DFT results

Formula & Symmetry & System & Theory & Remark & Result & measured \\
\hline
tetragonal Al2 Au1 Cr1 Ir2 Ti2 & #115 & - & r²SCAN & - & Ti atomic magnetic moment μ(Ti) -0.28 μ_B; Cr atomic magnetic moment μ(Cr) 1.61 μ_B; Au atomic magnetic moment μ(Au) -0.03 μ_B & - \\
orthorhombic Ca1 Mg2 Pd1 & #63 & - & r²SCAN & - & elastic tensor component C$_{11}$ 64.1 GPa; elastic tensor component C$_{12}$ 35.4 GPa; elastic tensor component C$_{13}$ 45.1 GPa; elastic tensor component C$_{22}$ 61.2 GPa; elastic tensor component C$_{23}$ 30.3 GPa; elastic tensor component C$_{33}$ 71.6 GPa & - \\
hexagonal Al1 Ga1 Mg4 Pt2 & #187 & - & r²SCAN & - & enthalpy of formation -0.7 eV per atom & - \\
orthorhombic Ca3 Se1 Te2 & #71 & - & r2SCAN+rVV10 & - & distance to the convex hull 23 meV/atom; cohesive energy per atom 4.43 eV per atom; density 4.21 g cm⁻³; E$_{form}$ (SOC) -2.034 eV per atom & - \\
diamond (carbon) & - & uniaxial [111] strain of -2.4% & r2SCAN+D4 & - & softest optical mode frequency at q = 0 (negative if unstable) 1336 cm-1; orientationally averaged electronic relative permittivity ε$_r$,∞ 5.748; direction-averaged n(0) 2.397; extraordinary minus ordinary refractive index -0.057 & unstrained C (diamond, Fd-3m): electronic permittivity 5.5 (table mostly at 300 K), refractive index 2.417 (white light); unstrained C (graphite, P63/mmc): size of the birefringence 0.5 (single crystal) \\
tetragonal Co1 Hf2 Si2 & #127 & - & r2SCAN+SOC & - & orbital moment of Co for c-axis magnetisation 0.046 μ_B; m$_{orb}$(Co) for M ∥ a 0.064 μ_B & - \\
ZnTe & P6422 & at 6 GPa & HSE06 & - & ΔV/V$_0$ -8.848 % & - \\
monoclinic Ag2 Cd1 S3 Se1 Sn1 & #8 & - & r2SCAN+SOC & The undoped crystal's own electrons and holes change the coefficient by 10 μV/K or more up to 10¹⁸ per cm³ at 600 K and up to 10¹⁹ at 900 K, and the second set's often at heavier doping and lower temperature too. Those values, of which some even have their sign reversed, hang on the gap, and on giving electrons and holes the same relaxation time. r2SCAN usually makes a gap too narrow. HSE06 gives these bands a gap of 1.14 eV & intrinsic thermopower at room temperature -594 μV/K; intrinsic thermopower at 600 K -307 μV/K; intrinsic thermopower at 900 K -204 μV/K & - \\